Compound & Space group & Case & Functional & Result \\
\hline
4H-tin diselenide & #186 & at 600 K & r2SCAN+rVV10 & median v$_{g}$ (heat carriers, lowest-κ direction) 1.2 km s⁻¹; median phonon scattering time for heat-carrying modes in the direction of poorest heat conduction 35 ps \\
half-Heusler titanium cobalt antimonide & - & hole transport & HSE06+SOC & Seebeck coefficient α for a doping density of 1e+18/cm³ at 300 K 639 μV/K; Seebeck coefficient α for a doping density of 1e+19/cm³ at 300 K 442 μV/K; Seebeck coefficient α for a doping density of 1e+20/cm³ at 300 K 250 μV/K; Seebeck coefficient α for a doping density of 1e+21/cm³ at 300 K 89 μV/K \\